Calculated properties

Formula & Symmetry & Functional & Magnetic moment per formula unit [μB] \\
\hline
KTcO(PO4) & C2/m & DFT (r2SCAN) & 0.00 \\
monoclinic Zr$_5$TaC$_6$ & C2/c & DFT (r2SCAN) & 0.00 \\